{"formula": "orthorhombic Mo3W4Ta", "sg": "Cmmm", "xc": "r2SCAN", "unit cell volume [Å³]": 257.5, "number of atoms in the cell": 16, "volume per atom [Å³]": 16.09}
{"formula": "Hg2AsF", "sg": "R3m", "xc": "RPBE", "volume of the unit cell (hexagonal axes, 12 atoms) [Å³]": 339.8}
{"formula": "tetragonal V3La4SiO16", "sg": "P-4m2", "xc": "r²SCAN+U", "unit cell volume [Å³]": 361.2, "number of formula units Z": 1, "volume per atom [Å³]": 15.05}
{"formula": "monoclinic HgZnCd4Se6", "sg": "Cm", "xc": "PET-OMAD-S (machine-learned potential)", "unit cell volume [Å³]": 653.0, "number of formula units Z": 2}
{"formula": "Sc2SCl2", "sg": "R-3m", "xc": "r2SCAN", "conventional cell volume (hexagonal axes) [Å³]": 321.4, "number of formula units Z": 3}
{"formula": "monoclinic NiV5Ge4", "sg": "Pm", "xc": "HSE06", "unit cell volume (10 atoms) [Å³]": 149.5}
{"formula": "hexagonal GaLa2Si2Ge", "sg": "P-6m2", "xc": "PET-OMat-S (machine-learned potential)", "unit cell volume (Z = 1) [Å³]": 136.2}
{"formula": "tetragonal YSc2", "sg": "I4/mmm", "xc": "revTPSS", "volume of the unit cell (Z = 2) [Å³]": 159.0}
{"formula": "tetragonal PbZnCu2S4", "sg": "I-42m", "xc": "HSE06", "volume of the unit cell (16 atoms) [Å³]": 332.7}
{"formula": "monoclinic C6H18O6OsP3S6", "sg": "C2/c", "xc": "r²SCAN+rVV10", "unit cell volume (Z = 4) [Å³]": 1898, "volume per atom [Å³]": 11.86}
{"formula": "CaMnSiCO6", "sg": "R3", "xc": "PET-OMat-S (machine-learned potential)", "cell volume V (hexagonal axes) [Å³]": 375.9, "number of formula units Z": 3, "volume per atom [Å³]": 12.53}
{"formula": "cubic NaK2Sb", "sg": "F-43m", "xc": "PBEsol", "cell volume [Å³]": 519.9, "number of formula units Z": 4}
{"formula": "rhombohedral CdCN2", "sg": "R-3m", "xc": "AM05", "unit cell volume (hexagonal axes, Z = 3) [Å³]": 159.8}
{"formula": "hexagonal ZnKP", "sg": "P63/mmc", "xc": "PET-OMat-S (machine-learned potential)", "cell volume [Å³]": 150.1, "number of formula units Z": 2}
{"formula": "cubic AuRb2I", "sg": "Fm-3m", "xc": "PBEsol", "unit cell volume (16 atoms) [Å³]": 597.8}
{"formula": "monoclinic ZnPdCa2", "sg": "P21/m", "xc": "r2SCAN", "unit cell volume (8 atoms) [Å³]": 198.7, "volume per atom [Å³]": 24.84}